DFT results

When strontium calcium phosphide (Sr₂CaP₂) (Cmc2₁) is calculated with r2SCAN and r2SCAN+rVV10 (remark: signs depend on the cell's orientation), the clamped-ion electro-optic coefficient r23 is 0.61 pm/V, the clamped-ion electro-optic coefficient r13 is 0.25 pm/V, the clamped-ion electro-optic coefficient r42 is 0.60 pm/V, the clamped-ion electro-optic coefficient r33 is -0.62 pm/V and the clamped-ion electro-optic coefficient r51 is 0.24 pm/V.
When Cs3VO(CO3)(O2)2 (Cm) is calculated with r²SCAN (remark: signs depend on the cell's orientation), the clamped-ion electro-optic coefficient r51 is -1.33 pm/V, the clamped-ion electro-optic coefficient r13 is -1.34 pm/V, the clamped-ion electro-optic coefficient r33 is -0.16 pm/V, the clamped-ion electro-optic coefficient r31 is -0.86 pm/V, the clamped-ion electro-optic coefficient r62 is 0.69 pm/V and the clamped-ion electro-optic coefficient r11 is -0.70 pm/V.
When tetragonal Na3SbS4 (P-421c) is calculated with r²SCAN (remark: signs depend on the cell's orientation), the clamped-ion electro-optic coefficient r63 is 3.06 pm/V and the clamped-ion electro-optic coefficient r41 is 3.10 pm/V.
When wurtz-stannite Cu₂CdSiS₄ is calculated with r²SCAN (remark: signs depend on the cell's orientation), the clamped-ion electro-optic coefficient r33 is -0.55 pm/V, the clamped-ion electro-optic coefficient r51 is 0.01 pm/V, the clamped-ion electro-optic coefficient r23 is -0.06 pm/V, the clamped-ion electro-optic coefficient r42 is -0.05 pm/V and the clamped-ion electro-optic coefficient r13 is 0.01 pm/V.